Within DFT-r2SCAN, Li5BiS4 (Immm) is found to have a calculated minimum direct band gap with spin-orbit coupling of 1.86 eV.
Within r2SCAN+rVV10, SnPb3Sr3S8 (R-3m, No. 166) is found to have a calculated minimum direct band gap with spin-orbit coupling of 1.25 eV.
Within r2SCAN+rVV10, C10H10CoI (Cmcm, No. 63) is found to have a calculated minimum direct band gap with spin-orbit coupling of 1.57 eV.
Within DFT-r2SCAN, TiPb3O5 (P21, No. 4) is found to have a calculated minimum direct band gap with spin-orbit coupling of 3.05 eV.
SnHfTe3 (Pnma, No. 62) was studied in r2SCAN+rVV10, where its calculated minimum direct band gap with spin-orbit coupling equals 0.28 eV.
HfMg2O4 (C2/m, No. 12) was studied in DFT-r2SCAN, where its calculated minimum direct band gap with spin-orbit coupling equals 4.42 eV.
SnIn2Tl2I6 (C2/m, No. 12) was studied in r2SCAN+rVV10, where its calculated minimum direct band gap with spin-orbit coupling equals 1.60 eV.
In the lab, Cs3Bi2Br9 (P-3m1) shows a band gap of 2.5 eV. Cs3Bi2Br9 (P-3m1) was studied in r2SCAN+rVV10, where its calculated minimum direct band gap with spin-orbit coupling equals 2.07 eV.